Simulation summary

crystal & symmetry & theory & result \\
\hline
InLiCs2Cl6 & Fm-3m & DFT-PBEsol & volume of the conventional unit cell 1068 Å³; number of atoms in the cell 40 \\
SrCaTi2O6 & Fm-3m & PBE+U & volume of the unit cell 489.4 Å³; number of formula units Z 4 \\
zirconium(III) iodide (ZrI3) & C2/m & r2SCAN+D4 & cell volume V 616.6 Å³; number of formula units Z 4 \\
HCrO2 & Cmcm & MACE-MPA-0 (machine-learned potential) & unit-cell volume (Z = 4) 138.9 Å³ \\
AuIn & Pm-3m & DFT (r2SCAN) & cell volume (2 atoms) 41.38 Å³ \\
ordered Zn0.25Cd0.75Te & Pm-3m & PET-OMat-S (machine-learned potential) & unit cell volume (8 atoms) 222.4 Å³; volume per atom 27.80 Å³ \\
yttrium tungstate (Y2W3O12) & P-1 & r2SCAN0 & volume of the conventional unit cell 555.6 Å³; number of formula units Z 2 \\
ZnMg3O4 & R-3m & hybrid DFT (HSE06) & unit cell volume (hexagonal axes) 225.6 Å³; number of formula units Z 3; volume per atom 9.400 Å³ \\
Ho2NiIn & P4/mmm & DFT (r2SCAN) & cell volume 88.48 Å³; number of atoms in the cell 4 \\
Ta6CAs5 & Amm2 & PET-MAD-S 1.6 (machine-learned potential) & cell volume V (Z = 2) 409.4 Å³ \\
Au3Na3Sb2 & R-3m & PET-MAD-S 1.6 (machine-learned potential) & cell volume (hexagonal axes) 603.9 Å³; number of formula units Z 3; volume per atom 25.16 Å³ \\
Al3ScO6 & Cm & MACE-MPA-0 (machine-learned potential) & volume of the unit cell 198.0 Å³; number of atoms in the cell 20 \\
BiAuAsBr & R3m & SevenNet-0+D3(BJ) (machine-learned potential) & unit cell volume (hexagonal axes, Z = 3) 372.2 Å³ \\
AlGa5Sb3P3 & Cm & PET-MAD-S 1.6 (machine-learned potential) & conventional cell volume (Z = 2) 582.6 Å³; volume per atom 24.27 Å³ \\
OsICl6 & C2/m & r2SCAN+rVV10 & unit-cell volume 444.8 Å³; number of formula units Z 2; volume per atom 27.80 Å³ \\
lutetium tritelluride (LuTe3) & Cmcm & optB86b-vdW & cell volume V 465.4 Å³; number of formula units Z 4 \\
Ni4Cu4Ru & I4/mmm & MACE-MPA-0 (machine-learned potential) & cell volume (Z = 2) 211.8 Å³; volume per atom 11.77 Å³ \\
Sn2CdPb2S5 & R3m & DFT (r2SCAN) & volume of the conventional unit cell (hexagonal axes) 735.1 Å³; number of formula units Z 3; volume per atom 24.50 Å³ \\
C12As4N12F31I & P1 & HSE06+D3 & volume of the unit cell 858.6 Å³; number of atoms in the cell 60; volume per atom 14.31 Å³ \\
cubic antiperovskite Mg3PN & - & DFT (r2SCAN) & unit cell volume (5 atoms) 71.55 Å³ \\
Hg8Sm3 & R-3m & r2SCAN+rVV10 & unit cell volume (hexagonal axes) 780.8 Å³; number of formula units Z 3; volume per atom 23.66 Å³ \\
SnAuAg4 & C2 & MS-B86bl & volume of the unit cell 215.7 Å³; number of atoms in the cell 12; volume per atom 17.98 Å³ \\
EuFCl & P4/nmm & DFT-PBEsol & unit cell volume 111.7 Å³; number of formula units Z 2 \\
In3GaN2As2 & Cm & HSE12s & cell volume V (16 atoms) 313.6 Å³ \\